Computed values

Negative charge carriers (e⁻) in PaCl₅ (#15) was studied in r2SCAN + SOC (remark: The electrons are so heavy that they may hop rather than move in bands, which the calculation assumes), where its S (300 K, doping 1e+18 cm⁻³) equals -779 uV/K, its S (300 K, doping 1e+19 cm⁻³) equals -580 uV/K, its S (300 K, doping 1e+20 cm⁻³) equals -381 uV/K and its S (300 K, doping 1e+21 cm⁻³) equals -173 uV/K.